Simulation summary

Formula & Space group & Case & Method & Remark & Result \\
\hline
SrCaMgSbAs & Cmc2₁ & substitutional O impurity at the As site & r²SCAN+rVV10 with HSE06 band edges & - & ε(+/0) − E_v 1.11 eV; E_c − ε(+/0) 0.45 eV; ε(0/−) − E_v 1.32 eV; E_c − ε(0/−) 0.24 eV \\
Ti12ZnGa3 & P4/mmm & - & r²SCAN & - & average partial charge on titanium by Bader partitioning 0.56 e; average partial charge on zinc by Bader partitioning -1.58 e; average partial charge on gallium by Bader partitioning -1.70 e \\
In₂Ga₃PSb₄ & R3m & - & PET-OMat-S (machine-learned potential) & - & Voigt–Reuss–Hill shear modulus 22.52 GPa; polycrystalline Young's modulus (Hill) 57.41 GPa; c11 73.47 GPa; c12 27.54 GPa; c13 22.98 GPa; c33 88.91 GPa \\
VFe2Co & P4/mmm & - & r²SCAN & - & Fermi-level DOS projected onto V 3d orbitals (per eV per V atom) 1.00; Fermi-level DOS projected onto Fe 3d orbitals (per eV per Fe atom) 0.96; Fermi-level DOS projected onto Co 3d orbitals (per eV per Co atom) 0.40 \\
Ce₅Cr₂S₁₂ & C2/m & - & r²SCAN & - & minimum chromium–sulfur bond distance d_min 2.38 Å; minimum cerium–sulfur bond distance d_min 2.69 Å \\
VB on Ga2AsSb(001) & - & - & r²SCAN with HSE06 band edges & this method failed its lab check & n-type barrier height 0.09 eV; p-type barrier height 0.32 eV \\
AgSi₂BO₆ & C2/c & - & r²SCAN & - & constant-volume specific heat (Cv, 298 K) 0.557 kJ/(kg K) \\
SrCaMgAs₂ & Cmc2₁ & free carriers (electrons) & HSE06 + SOC & - & Seebeck coefficient (1e+18 cm⁻³ doping, 900 K) -539 μV K⁻¹; Seebeck coefficient (1e+19 cm⁻³ doping, 900 K) -343 μV K⁻¹; Seebeck coefficient (1e+20 cm⁻³ doping, 900 K) -166 μV K⁻¹; Seebeck coefficient (1e+21 cm⁻³ doping, 900 K) -72 μV K⁻¹ \\
TiNbPd & P3̄m1 & - & r²SCAN & - & bare conduction-electron plasma energy E_p 4.31 eV; minimum unscreened plasma energy over polarizations 3.76 eV; ħω of the lowest plasmon 9.49 eV; localised surface plasmon Q factor (−ε_1/ε_2) for 633 nm light 0.29; solar absorptance α_s (opaque) 33 %; T_lum (film thickness 10 nm) 14 % \\
Cu₂ZrGa & P6₃/mmc & - & r²SCAN with the coupling to phonons & - & γ (r2SCAN, with SOC correction if any) 6.10 mJ/(mol K²) \\
Eu2Mo4O15 & P-1 & - & r²SCAN & - & formation energy from the elements -2.43 eV per atom \\
ZnAu2F8 & P21/c & - & r²SCAN & - & minimum gold–fluorine bond distance d_min 1.90 Å; minimum zinc–fluorine bond distance d_min 2.00 Å \\